Computed values

Crystal; Space group; Functional; Result
Co1 Pt1 Rh2; P4/mmm, No. 123; r²SCAN; magnetic moment per formula unit 3.45 μB
Al1 Ni2 Zr1; Fm3̄m, No. 225; optB88-vdW; magnetic moment 0.00 μB/formula unit
Al1 Bi1 O6 W1; P3, No. 143; r²SCAN; total spin moment 0.00 μB per formula unit
WO3; Pcc2; HSEsol; net moment 0.00 μB/formula unit